According to DFT (r2SCAN), the Ta-Nb-Mo-Co compound TaNb2MoCo2 (Fmm2) has a unit cell volume of 359.0 Å³ and a number of formula units Z of 4.
At the r²SCAN+rVV10 level, thallium indium neptunium iodide (TlIn2NpI6) (R3) shows a cell volume V (hexagonal axes, 30 atoms) of 1365 Å³.